Calculated properties

* AgTbTe2 (space group P-42_1m, tetragonal): PBEsol (remark: not the ground state) largest on-site spin moment 5.827 μB
* glassy Ge0.42Se0.3S0.28: r²SCAN with HSE06's shift (remark: a learned potential made the glass; this method failed a lab check: Tauc gap, between like materials) computed optical band gap E_g from the Tauc plot 1.365 eV
* Ir2Nb3Ti3 (space group R32, rhombohedral): PBEsol C44 100.3 GPa, Poisson's ratio ν_H in the Hill approximation 0.325, longitudinal acoustic velocity (polycrystalline average) 5.563 km/s, isotropic aggregate V_S 2.833 km/s, Debye temperature derived from elastic moduli 375.9 K
* C6H16N2O6P2Pb (space group C2/c, monoclinic): r²SCAN+rVV10 average QTAIM charge of N -1.08 e, average QTAIM charge of H 0.13 e, average QTAIM charge of Pb 1.41 e, average QTAIM charge of C 0.07 e, average QTAIM charge of P 3.65 e, average QTAIM charge of O -1.52 e
* Bi6Ca4O13 (space group Amm2, orthorhombic), free holes: r²SCAN + SOC maximum PF/τ at room temperature 6.9 ×10¹⁰ W/(m K² s), maximum PF/τ at 600 K 11 ×10¹⁰ W/(m K² s), maximum PF/τ at 900 K 14 ×10¹⁰ W/(m K² s)
* TiCr2Se4 (space group Cm, monoclinic): r2SCAN bare plasma frequency ω_pl 0.81 eV, √⟨v_F²⟩ 1.71 ×10⁵ m/s, resistivity–mean free path product (ρλ) 151 ×10⁻¹⁶ Ω m², lowest free-carrier plasma energy 0.71 eV, ω_p,max 0.95 eV, ρ × λ (best axis) 138 ×10⁻¹⁶ Ω m²
* C8H13F2N3O3S (space group P2_1, monoclinic): r²SCAN+rVV10 shifted to the HSE06 gap RI at 589 nm (vibration direction 51° from a) 1.60, index of refraction along b at a wavelength of 589 nm 1.78, refractive index (589 nm, 36° from c) 1.84
* sinnerite (Cu6As4S9), iron atom occupying an arsenic lattice site, crystallographic site 1a located at 0.87, 0.29, 0.37: r²SCAN with HSE06 band edges (remark: further charges may be stable) ZPL (h⁺ capture at q = -2) 0.82 eV, reorganization energy for hole capture by the q = -2 defect 0.19 eV, mean phonon energy of the q → q + 1 hole-capture transition with q = -2 18 meV, lower-bound estimate of the Huang–Rhys parameter S for hole trapping in charge state -2 10.9, classical hole capture barrier (q = -2) 0.51 eV, emission peak energy for radiative hole capture in charge state -2 0.63 eV